According to Boltzmann equation in the hybrid HSE06, iridarsenite (IrAs2) [P21/c] (temperature: 300) has a mean lattice thermal conductivity at 300 K by the Boltzmann equation in HSE06 of 37.79 W/(m K), a lattice thermal conductivity in its worst direction at 300 K by the Boltzmann equation in HSE06 of 34.78 W/(m K), a ratio of the best direction's lattice thermal conductivity to the worst's at 300 K by the Boltzmann equation in HSE06 of 1.14, a mean width of the phonons, as a share of their frequency, at 300 K by the Boltzmann equation in HSE06 of 0.19 % and a share of the lattice thermal conductivity that is tunnelling between modes at 300 K by the Boltzmann equation in HSE06 of 0.21 %.
Measurements on ZnGa2O4 (Fd-3m) find a thermal conductivity of 22.13 W/(m K) (spinel, single crystal, 298 K). At the Boltzmann equation in the hybrid HSE06 level, spinel zinc gallium oxide [Fd-3m] (temperature: 300, grain: 20) shows a mean lattice thermal conductivity at 300 K by the Boltzmann equation in HSE06 of 23.34 W/(m K), a lattice thermal conductivity in its worst direction at 300 K by the Boltzmann equation in HSE06 of 23.34 W/(m K), a ratio of the best direction's lattice thermal conductivity to the worst's at 300 K by the Boltzmann equation in HSE06 of 1.00, a mean width of the phonons, as a share of their frequency, at 300 K by the Boltzmann equation in HSE06 of 1.60 %, a share of the lattice thermal conductivity that is tunnelling between modes at 300 K by the Boltzmann equation in HSE06 of 3.00 % and a mean lattice thermal conductivity in grains of 20 nm at 300 K by the Boltzmann equation in HSE06 of 5.29 W/(m K).
At the Boltzmann equation in the hybrid HSE06 level, Na3MoO4 [Pmn21] (temperature: 300) (remark: without scattering by spins, k-mesh untested) shows a mean lattice thermal conductivity at 300 K by the Boltzmann equation in HSE06 of 3.65 W/(m K), a lattice thermal conductivity in its worst direction at 300 K by the Boltzmann equation in HSE06 of 2.98 W/(m K) and a ratio of the best direction's lattice thermal conductivity to the worst's at 300 K by the Boltzmann equation in HSE06 of 1.35.